Computed values

BrF₂KSn (space group #11) by r²SCAN+rVV10 => energy above hull 19 meV/atom, cohesive energy 3.79 eV/atom, density 3.89 g/cm³, formation energy with spin-orbit coupling -2.255 eV/atom